Calculated properties

r2SCAN+rVV10 gives In3AsP2 (Cc) an elastic constant C11 of 117 GPa, an elastic constant C12 of 45.8 GPa, an elastic constant C13 of 38.2 GPa, an elastic constant C22 of 117 GPa, an elastic constant C23 of 38.3 GPa and an elastic constant C33 of 124 GPa. r2SCAN+rVV10 gives BiIn2CrS6 (P21/m) an elastic constant C46 of -0.7 GPa. r²SCAN gives La4InBi (C2/c) an elastic constant C46 of -1.5 GPa. r2SCAN+rVV10 predicts that Y2Sb2O (C2/m) has an elastic constant C44 of 47.2 GPa, an elastic constant C55 of 22.8 GPa, an elastic constant C66 of 41.5 GPa, an elastic constant C15 of -5.4 GPa, an elastic constant C25 of -17.5 GPa and an elastic constant C35 of -5.6 GPa. r²SCAN predicts that Ba2PdIn2 (C2/m) has an elastic constant C46 of 0.4 GPa. r²SCAN gives Y2MgMnC (P4/mmm) an elastic constant C11 of 178 GPa, an elastic constant C12 of 16.8 GPa, an elastic constant C13 of 33.3 GPa, an elastic constant C33 of 159 GPa, an elastic constant C44 of 61.8 GPa and an elastic constant C66 of 33.6 GPa. r²SCAN predicts that LaRh3Zn2 (P6/mmm) has an elastic constant C11 of 222 GPa, an elastic constant C12 of 104 GPa, an elastic constant C13 of 101 GPa, an elastic constant C33 of 266 GPa and an elastic constant C44 of 57.6 GPa. r²SCAN predicts that Sc4RhAu3 (Pmmm) has an elastic constant C44 of 25.5 GPa, an elastic constant C55 of 50.6 GPa and an elastic constant C66 of 52.0 GPa. r²SCAN gives La2Zn2Si (C2/m) an elastic constant C11 of 108 GPa, an elastic constant C12 of 38.2 GPa, an elastic constant C13 of 33.2 GPa, an elastic constant C22 of 99.5 GPa, an elastic constant C23 of 26.7 GPa and an elastic constant C33 of 86.6 GPa. r²SCAN gives SrCu3Zr4O12 (Im-3) an elastic constant C11 of 360 GPa, an elastic constant C12 of 122 GPa and an elastic constant C44 of 82.4 GPa. r2SCAN+rVV10 predicts that Sr2YSe3 (P-3m1) has an elastic constant C11 of 105 GPa, an elastic constant C12 of 28.3 GPa, an elastic constant C13 of 41.1 GPa, an elastic constant C33 of 97.0 GPa, an elastic constant C44 of 51.4 GPa and an elastic constant C14 of 19.1 GPa. r²SCAN gives BiGaCrO6 (P4_2nm) an elastic constant C11 of 255 GPa, an elastic constant C12 of 169 GPa, an elastic constant C13 of 152 GPa, an elastic constant C33 of 402 GPa, an elastic constant C44 of 56.7 GPa and an elastic constant C66 of 191 GPa. r²SCAN gives B-type aluminum metaphosphate (P2_1/c) an elastic constant C44 of 63.1 GPa, an elastic constant C55 of 45.4 GPa, an elastic constant C66 of 36.8 GPa, an elastic constant C15 of -0.7 GPa, an elastic constant C25 of -2.0 GPa and an elastic constant C35 of -9.9 GPa. r²SCAN gives TiPd6Zn5 (P2/m) an elastic constant C11 of 264 GPa, an elastic constant C12 of 123 GPa, an elastic constant C13 of 99.8 GPa, an elastic constant C22 of 254 GPa, an elastic constant C23 of 114 GPa and an elastic constant C33 of 275 GPa. r²SCAN gives Pd4CuAu4 (I4/mmm) an elastic constant C11 of 241 GPa, an elastic constant C12 of 119 GPa, an elastic constant C13 of 154 GPa, an elastic constant C33 of 194 GPa, an elastic constant C44 of 62.8 GPa and an elastic constant C66 of 16.4 GPa. r2SCAN+rVV10 gives K3Os(SO2)(CN)4·H2O (P-1) an elastic constant C24 of 2.3 GPa, an elastic constant C25 of 2.6 GPa, an elastic constant C26 of -2.7 GPa, an elastic constant C34 of 3.5 GPa, an elastic constant C35 of -2.0 GPa and an elastic constant C36 of -0.8 GPa. r²SCAN gives Hf4C2BiTe (P-6m2) an elastic constant C11 of 230 GPa, an elastic constant C12 of 113 GPa, an elastic constant C13 of 88.9 GPa, an elastic constant C33 of 253 GPa and an elastic constant C44 of 95.8 GPa. r²SCAN predicts that Sc4S3 (Cmmm) has an elastic constant C44 of 44.7 GPa, an elastic constant C55 of 79.0 GPa and an elastic constant C66 of 41.8 GPa. r2SCAN+rVV10 predicts that C17H13CuN3O6 (C2) has an elastic constant C11 of 22.8 GPa, an elastic constant C12 of 11.0 GPa, an elastic constant C13 of 13.7 GPa, an elastic constant C22 of 141 GPa, an elastic constant C23 of 14.1 GPa and an elastic constant C33 of 27.3 GPa. r²SCAN gives CuAl3Se5 (P1) an elastic constant C45 of 0.1 GPa, an elastic constant C46 of -0.8 GPa and an elastic constant C56 of -2.0 GPa. r2SCAN+rVV10 gives C8H9BrF3NO (P1) an elastic constant C44 of 8.4 GPa, an elastic constant C55 of 5.7 GPa, an elastic constant C66 of 3.9 GPa, an elastic constant C14 of -0.6 GPa, an elastic constant C15 of -0.7 GPa and an elastic constant C16 of 0.8 GPa. r²SCAN predicts that Sc3Zn4Si2 (P-62m) has an elastic constant C11 of 192 GPa, an elastic constant C12 of 45.5 GPa, an elastic constant C13 of 65.9 GPa, an elastic constant C33 of 184 GPa and an elastic constant C44 of 97.2 GPa. r²SCAN predicts that Ag2PSe4 (Cmcm) has an elastic constant C11 of 46.7 GPa, an elastic constant C12 of 20.9 GPa, an elastic constant C13 of 26.2 GPa, an elastic constant C22 of 52.3 GPa, an elastic constant C23 of 31.5 GPa and an elastic constant C33 of 56.5 GPa. r²SCAN predicts that Ti4ZnSnN2 (P-6m2) has an elastic constant C11 of 278 GPa, an elastic constant C12 of 84.4 GPa, an elastic constant C13 of 97.1 GPa, an elastic constant C33 of 263 GPa and an elastic constant C44 of 99.6 GPa. r²SCAN predicts that Ni10Sn5P3 (P-1) has an elastic constant C45 of 3.8 GPa, an elastic constant C46 of -4.7 GPa and an elastic constant C56 of 4.4 GPa. r²SCAN gives LiPbP3O9 (P-1) an elastic constant C44 of 19.8 GPa, an elastic constant C55 of 23.5 GPa, an elastic constant C66 of 30.6 GPa, an elastic constant C14 of 4.2 GPa, an elastic constant C15 of 1.1 GPa and an elastic constant C16 of -19.3 GPa. r²SCAN predicts that dinickel germanide (Pmmn) has an elastic constant C11 of 168 GPa, an elastic constant C12 of 144 GPa, an elastic constant C13 of 166 GPa, an elastic constant C22 of 324 GPa, an elastic constant C23 of 140 GPa and an elastic constant C33 of 331 GPa. r2SCAN+U gives Ba2CaV2Si4O14 (P1) an elastic constant C44 of 37.5 GPa, an elastic constant C55 of 21.8 GPa, an elastic constant C66 of 41.8 GPa, an elastic constant C14 of 3.5 GPa, an elastic constant C15 of 7.1 GPa and an elastic constant C16 of 12.8 GPa. r²SCAN gives CsBe2(HPO4)(PO4) (P-1) an elastic constant C24 of 16.4 GPa, an elastic constant C25 of 5.1 GPa, an elastic constant C26 of -1.1 GPa, an elastic constant C34 of 12.7 GPa, an elastic constant C35 of 4.3 GPa and an elastic constant C36 of 2.8 GPa. r²SCAN gives Sc3Co7B2 (R-3m) an elastic constant C11 of 245 GPa, an elastic constant C12 of 128 GPa, an elastic constant C13 of 110 GPa, an elastic constant C33 of 285 GPa, an elastic constant C44 of 76.0 GPa and an elastic constant C14 of 8.5 GPa. r2SCAN+rVV10 predicts that C4H6CuO6 (P2_1/c) has an elastic constant C11 of 46.4 GPa, an elastic constant C12 of 2.4 GPa, an elastic constant C13 of 24.2 GPa, an elastic constant C22 of 17.9 GPa, an elastic constant C23 of 8.8 GPa and an elastic constant C33 of 54.8 GPa. r²SCAN gives EuMgGe (Pnma) an elastic constant C11 of 96.4 GPa, an elastic constant C12 of 23.7 GPa, an elastic constant C13 of 27.1 GPa, an elastic constant C22 of 98.6 GPa, an elastic constant C23 of 38.2 GPa and an elastic constant C33 of 65.6 GPa.